Simulation summary

r²SCANh predicts that Ca₇O₄₈PbPd₈Te₈ (P3̄, trigonal) has a volume of the unit cell (Z = 1) of 934.6 Å³. PET-MAD-S 1.6 (machine-learned potential) predicts that PbSn₂Te₄Zn (C2/m, monoclinic) has a unit-cell volume of 490.5 Å³, a number of formula units Z of 2 and a volume per atom of 30.66 Å³. MS2 predicts that ClHHfO (Pmm2, orthorhombic) has a unit-cell volume (Z = 1) of 54.57 Å³. optPBE-vdW gives GeIrTa (P6̄2m, hexagonal) a cell volume of 144.0 Å³, a number of formula units Z of 3 and a volume per atom of 16.00 Å³. r2SCAN meta-GGA predicts that MgFe2SnS6 (P-3m1) has a unit cell volume (Z = 1) of 219.1 Å³ and a volume per atom of 21.91 Å³. HSE06 hybrid DFT gives Be₃Se₅TeZn₃ (P3m1, trigonal) a conventional cell volume of 251.9 Å³, a number of formula units Z of 1 and a volume per atom of 20.99 Å³. r2SCAN meta-GGA gives B₂Ta₇ (I4̄m2, tetragonal) a unit cell volume of 542.2 Å³ and a number of formula units Z of 4. HSE06 hybrid DFT gives delta-AuSn (P63/mmc) a unit cell volume (Z = 2) of 92.03 Å³. DFT (PBE) predicts that B2 CoAl (Pm-3m) has a unit cell volume (Z = 1) of 23.19 Å³. optB88-vdW predicts that TaNbMo2 (P2/m) has a unit cell volume of 67.49 Å³ and a number of formula units Z of 1. DFT (PBE) predicts that CuO (P42/mmc) has a volume of the conventional unit cell of 44.80 Å³ and a number of formula units Z of 2. EAM (force field) gives W3Ag (P2/m) a volume of the conventional unit cell (8 atoms) of 133.0 Å³ and a volume per atom of 16.63 Å³. MACE-MPA-0 (machine-learned potential) predicts that Ti5Si3 (P63/mcm) has a unit cell volume of 247.9 Å³ and a number of atoms in the cell of 16. DFT (PBEsol) gives AgAuCa₆In₄ (I4/mmm, tetragonal) a volume of the unit cell (24 atoms) of 623.4 Å³. HSE06 hybrid DFT predicts that CrTi₄ (I4/m, tetragonal) has a unit-cell volume of 160.8 Å³ and a number of atoms in the cell of 10. r²SCAN+rVV10 gives NiSc2RuTe2 (I-42d) a unit cell volume of 467.8 Å³ and a number of atoms in the cell of 24. DFT (PBE) gives CTa (P6̄2m, hexagonal) a unit cell volume (6 atoms) of 73.46 Å³. GFN1-xTB (tight binding) gives AsIn₅NP₃ (R3m, rhombohedral) a unit cell volume (hexagonal axes) of 745.3 Å³ and a number of formula units Z of 3. r2SCAN meta-GGA gives O₃RuYb (Pnma, orthorhombic) a volume of the unit cell (20 atoms) of 225.0 Å³ and a volume per atom of 11.25 Å³. r2SCAN meta-GGA gives UPdSi (Pnma) a unit cell volume (12 atoms) of 230.3 Å³. DFT (PBEsol) predicts that GeSi₇ (Cm, monoclinic) has a volume of the conventional unit cell of 325.3 Å³, a number of formula units Z of 2 and a volume per atom of 20.33 Å³. HSE06 hybrid DFT gives Nb₂Pd₃Pt₃ (Pmmm, orthorhombic) a unit cell volume (Z = 1) of 122.2 Å³. MS-B86bl gives In₂NTi₆ (P4/mmm, tetragonal) a cell volume of 146.1 Å³ and a number of formula units Z of 1. PET-OMAD-S (machine-learned potential) predicts that Hg₂PbTe₄Zn (R3m, rhombohedral) has a cell volume (hexagonal axes, 24 atoms) of 850.4 Å³ and a volume per atom of 35.43 Å³. PET-MAD-S 1.6+D3(BJ) (machine-learned potential) gives AlAs a unit cell volume of 180.7 Å³ and a number of atoms in the cell of 8. r2SCAN meta-GGA gives Fe₃IrNi₆ (P2₁/m, monoclinic) a unit cell volume of 228.4 Å³ and a number of atoms in the cell of 20. r2SCAN meta-GGA gives NRuScTi₂ (I4/mcm, tetragonal) a volume of the unit cell of 285.1 Å³ and a number of formula units Z of 4. PBE+U predicts that Cs4Rb2Mn2O7 (P21/c) has a unit cell volume of 712.5 Å³ and a number of atoms in the cell of 30. r2SCAN meta-GGA predicts that Ca₈Rh₂Sr (C2/m, monoclinic) has a unit cell volume of 807.4 Å³ and a number of atoms in the cell of 22. WC predicts that Ga4PAsSb2 (Amm2) has a cell volume of 404.5 Å³ and a number of formula units Z of 2. DFT (PBE) predicts that NiPV (Pnma, orthorhombic) has a unit cell volume of 139.9 Å³ and a number of atoms in the cell of 12. PET-OMAD-S+D3(BJ) (machine-learned potential) gives AsPS₃ (Pc, monoclinic) (remark: doubtful: it relaxed to a cell whose proportions differ from the given one's by over 8%) a unit cell volume (20 atoms) of 387.4 Å³.